Calculated properties

Within r2SCAN, ZrFe4Cu (space group F-43m) is found to have a compression modulus of 146 GPa.
Within r2SCAN+D4, I-copper tungsten sulfide is found to have a compression modulus of 30 GPa.
Mg4Co7As6 (space group Im-3m) was studied in r2SCAN, where its compression modulus equals 126 GPa.
Within r2SCAN, Zr5Pd9P7 (space group Amm2) is found to have a compression modulus of 157 GPa.
HfVSe4 (space group P2/m) was studied in HSE06+D3(BJ), where its compression modulus equals 45 GPa.
HfZr2N (space group Immm) was studied in HSE06, where its compression modulus equals 151 GPa.
Rb3Sc2Cl9 (space group R-3c) was studied in r2SCAN+rVV10, where its compression modulus equals 20 GPa.
Within r2SCAN+rVV10, La3AlBr3 (space group I4132) is found to have a compression modulus of 31 GPa.